DFT results

compound  space group  functional  result
C7H7IN2O  P-1, triclinic  vdW-DF3-opt2  unit-cell volume (36 atoms) 403.6 Å³
Ca2Hg2SiGe  P-6m2, hexagonal  GGA-PBEsol  unit cell volume 138.4 Å³; number of formula units Z 1; volume per atom 23.06 Å³
Ti3Ru6AlSi2  Immm, orthorhombic  r²SCAN  volume of the unit cell 322.6 Å³; number of atoms in the cell 24
YScTa  I4mm, tetragonal  GGA-PBEsol  unit cell volume 139.1 Å³; number of atoms in the cell 6
GeSi3O8  C2  rigid-ion Morse (force field)  volume of the unit cell (24 atoms) 347.7 Å³; volume per atom 14.49 Å³
Sr2BiGaS5  Cmc21, orthorhombic  r2SCAN+rVV10  conventional cell volume 870.8 Å³; number of formula units Z 4
wurtzite Si0.5Ge0.5  -  GFN1-xTB (tight binding)  unit cell volume 92.64 Å³; number of atoms in the cell 4; volume per atom 23.16 Å³
Na5Mg3Mn2Se10  C2/m, monoclinic  r²SCAN  unit-cell volume (Z = 2) 870.8 Å³
CdV2O4  I41/amd  GGA-PBE  unit cell volume (Z = 4) 331.0 Å³
CuAl  R-3m, rhombohedral  GGA-PBEsol  conventional cell volume (hexagonal axes, 6 atoms) 80.38 Å³; volume per atom 13.40 Å³
SrNi2Ge  P63/mmc  MACE-MPA-0 (machine-learned potential)  unit-cell volume (Z = 2) 159.4 Å³
BAl3Sb2As2  Cmm2, orthorhombic  vdW-DF-cx  unit cell volume 381.0 Å³; number of formula units Z 2; volume per atom 23.81 Å³
Zr2VMo3  R-3m  r²SCAN  unit cell volume (hexagonal axes, 18 atoms) 320.2 Å³; volume per atom 17.79 Å³
Pb2SnSiSb4  I-4, tetragonal  PET-MAD-S 1.6 (machine-learned potential)  unit cell volume (16 atoms) 448.7 Å³
TaNi2B2  I4/mmm  rMS-RPBEl  unit cell volume (10 atoms) 96.12 Å³
CdBiO2Cl  Cmcm, orthorhombic  GGA-PBEsol  unit cell volume 356.4 Å³; number of formula units Z 4
Mg6S2SeTe3  Cm, monoclinic  LDA  cell volume (Z = 2) 655.3 Å³; volume per atom 27.30 Å³
K2Lu4TaNbO12  Cm, monoclinic  r²SCAN  cell volume 537.1 Å³; number of atoms in the cell 40
Co2CuAg  P3m1, trigonal  GGA-PBE  cell volume 52.10 Å³; number of formula units Z 1
Cr3Ni6Rh2  P-1  r²SCAN  unit-cell volume (Z = 1) 129.4 Å³
Tl4SnS3  P4/ncc, tetragonal  r2SCAN+rVV10  unit-cell volume 868.8 Å³; number of atoms in the cell 32; volume per atom 27.15 Å³
Sc4InGa2AlN8  Cm, monoclinic  PET-MAD-S 1.6+D3(BJ) (machine-learned potential)  volume of the unit cell 335.0 Å³; number of formula units Z 2
Zn3Be2O5  P21, monoclinic  r²SCAN  cell volume V 759.2 Å³; number of formula units Z 8; volume per atom 9.490 Å³
InAl2NP2  P3m1, trigonal  revTPSS  unit cell volume (6 atoms) 112.5 Å³; volume per atom 18.75 Å³
Y2FeSbO7  Imma, orthorhombic  r2SCAN+U  volume of the conventional unit cell 536.4 Å³; number of formula units Z 4; volume per atom 12.19 Å³
Yb2Ag7  Cmcm, orthorhombic  r²SCAN  unit cell volume (36 atoms) 724.0 Å³
In2GaAlN4  Cm, monoclinic  GFN1-xTB (tight binding)  conventional cell volume 472.8 Å³; number of atoms in the cell 32
Cs2SrSn2Se4  C2/m  optB88-vdW  unit cell volume 657.4 Å³; number of formula units Z 2
CoGa6O  P21/c, monoclinic  r²SCAN  unit-cell volume 1037 Å³; number of formula units Z 8
ordered Ga0.75Al0.25P  Cm, monoclinic  GGA-PBEsol  volume of the conventional unit cell 322.9 Å³; number of atoms in the cell 16
Ga2Al3N5  I4/mmm  r²SCAN  cell volume 174.5 Å³; number of atoms in the cell 20
SrB6  Pm-3m  r²SCAN  unit cell volume (7 atoms) 73.50 Å³